| Crystal | Space group | Method | Result |
|---|---|---|---|
| chalcostibite copper antimony disulphide | - | DFT-r2SCAN | cell volume V 335.8 Å³; number of formula units Z 4 |
| Sr₃Bi₂O | Cmcm, orthorhombic | r2SCAN+rVV10 | cell volume V 733.9 Å³; number of formula units Z 4 |
| YAlO3 | R-3c | DFT (LDA) | cell volume V (hexagonal axes) 291.7 Å³; number of formula units Z 6 |
| FeNi₆ | Immm, orthorhombic | EAM (force field) | cell volume V 153.9 Å³; number of atoms in the cell 14; volume per atom 10.99 Å³ |
| AuCuSn₂ | Pnnm, orthorhombic | DFT-PBEsol | cell volume V 164.1 Å³; number of atoms in the cell 8; volume per atom 20.52 Å³ |
| TiMo2 | Fmmm | EAM (force field) | cell volume V (12 atoms) 194.3 Å³; volume per atom 16.19 Å³ |
| Ca₂PdAu₃In₂ | P3m1, trigonal | DFT-PBEsol | cell volume V (Z = 1) 169.2 Å³ |
| Ca2CrReO6 | P21/c | DFT-r2SCAN | cell volume V (Z = 2) 223.8 Å³ |